{"compound": "RbNaAl₂Te₄", "space_group": "P4/mcc, No. 124", "system": "carriers: electrons, per-atom: 0.1", "method": "r²SCAN", "r2SCAN superconducting transition temperature at a doping of 0.1 electrons per atom [K]": 13.2, "anisotropic T_c at a doping of 0.1 electrons per atom (r2SCAN) [K]": 14.0, "r2SCAN electron-phonon coupling constant λ at a doping of 0.1 electrons per atom": 1.70, "r2SCAN logarithmically averaged phonon energy ħω_log with 0.1 added electrons per atom [meV]": 8.0}